First-principles data

Compound & Symmetry & Case & Functional & Remark & Result \\
\hline
Ba$_3$SeTe$_2$ & No. 164 & at 300 K & r²SCAN+rVV10 & - & 50% quantile of the κ$_L$-weighted phonon frequency distribution 50 1/cm; 90% quantile of the κ$_L$-weighted phonon frequency distribution 85 1/cm \\
C16H32N8O4PtS4 & P-1 & - & HSE06 & - & calculated bandgap 3.59 eV \\
BiIn$_2$Y & No. 123 & - & r²SCAN+rVV10 & - & unscreened Drude plasma frequency ħω_p 6.78 eV; minimum unscreened plasma energy over polarizations 6.55 eV; lowest plasmon excitation energy 12.54 eV; −ε$_1$/ε$_2$ at 633 nm 0.69; solar-weighted absorptance of an optically thick sample 26 %; T$_{lum}$ (film thickness 10 nm) 20 % \\
Pt$_2$W & No. 139 & - & LDA & doubtful & mean magnitude of the group velocity on the Fermi surface 2.332 10⁵ m/s \\
Cs2ZnS2 & Ibam & - & r²SCAN+rVV10 & - & 5p orbital population per Cs atom (occupied states) 6.0; occupied Cs 5p band center relative to the valence band maximum -8.13 eV; 3d orbital population per Zn atom (occupied states) 10; occupied Zn 3d band center relative to the valence band maximum -5.61 eV; 3p orbital population per S atom (occupied states) 5.3; occupied S 3p band center relative to the valence band maximum -1.20 eV \\
Mg4Rh2CuAu & #166 & - & r2SCAN & - & bare plasma frequency ω$_{pl}$ 5.81 eV; root mean square (RMS) electron velocity on the Fermi surface 6.96 ×10⁵ m/s; bulk resistivity × electron mean free path 10.8 ×10⁻¹⁶ Ω m²; smallest intraband plasma frequency 5.62 eV; highest plasma frequency ω$_p$ in any direction 5.91 eV; best-axis ρλ 10.7 ×10⁻¹⁶ Ω m² \\
BaCl$_2$F$_2$Sr & No. 99 & - & r2SCAN & - & 5p orbital population per Ba atom (occupied states) 6.0; occupied Ba 5p band center relative to the valence band maximum -9.67 eV; 3p orbital population per Cl atom (occupied states) 5.8; occupied Cl 3p band center relative to the valence band maximum -0.75 eV; 2p orbital population per F atom (occupied states) 5.8; occupied F 2p band center relative to the valence band maximum -2.34 eV \\
InSb$_2$Zr & No. 38 & - & PBEsol & - & formation energy per atom -0.39 eV per atom \\
Ag$_2$CdSe$_2$SiTe$_2$ & No. 42 & - & r²SCAN + spin-orbit coupling & The undoped crystal's own electrons and holes change the coefficient by 10 μV/K or more up to 10¹⁸ per cm³ at 600 K and up to 10¹⁹ at 900 K, and the second set's often at heavier doping and lower temperature too. Those values, of which some even have their sign reversed, hang on the gap, and on giving electrons and holes the same relaxation time. r2SCAN usually makes a gap too narrow. HSE06 gives these bands a gap of 0.91 eV & thermoelectric power of the undoped crystal parallel to the a axis at 300 K -205 μV K⁻¹; thermoelectric power of the undoped crystal parallel to the a axis at 600 K -51 μV K⁻¹; thermoelectric power of the undoped crystal parallel to the a axis at 900 K -13 μV K⁻¹; intrinsic b-axis thermopower at 300 K -639 μV K⁻¹; intrinsic b-axis thermopower at 600 K -355 μV K⁻¹; intrinsic b-axis thermopower at 900 K -264 μV K⁻¹ \\
Al$_6$CoSi$_2$ & No. 189 & - & r2SCAN & - & reflectance (λ = 450 nm) 67 %; reflectance (λ = 550 nm) 63 %; reflectance (λ = 633 nm) 63 %; reflectance (λ = 650 nm) 64 % \\
O$_{12}$S$_3$TiZn & No. 161 & electrons in the conduction band & r²SCAN + spin-orbit coupling & The electrons are so heavy that they may hop rather than move in bands, which the calculation assumes & S at carrier concentration 1e+18 cm⁻³ and T = 900 K -809 μV K⁻¹; S at carrier concentration 1e+19 cm⁻³ and T = 900 K -611 μV K⁻¹; S at carrier concentration 1e+20 cm⁻³ and T = 900 K -412 μV K⁻¹; S at carrier concentration 1e+21 cm⁻³ and T = 900 K -212 μV K⁻¹ \\
Co$_2$Ir$_3$Pt$_2$ & No. 65 & - & r2SCAN & - & volume 13.9 A^3/atom \\
SrIn2P2 & P63/mmc & - & HSE06 & - & calculated direct band gap 0.94 eV \\
Mg$_2$MoPt$_2$S$_{16}$W$_3$ & No. 35 & - & r²SCAN+rVV10 & - & formation energy per atom -0.58 eV per atom \\
Ag$_3$As$_2$O$_8$ & No. 2 & - & HSE06 & - & calculated spin-resolved band gap (one channel) 2.53 eV \\
PbHg2Zn3Se6 & Pmm2 & - & r2SCAN & - & average electron effective mass 0.13 m_0 \\